fct CoPt by MS2 -> total spin moment 2.20 μB per formula unit
Ca₂RuSnO₆ (space group P4/mmm) by PBE (remark: another spin order may be lower) -> magnetic moment 1.89 μB per formula unit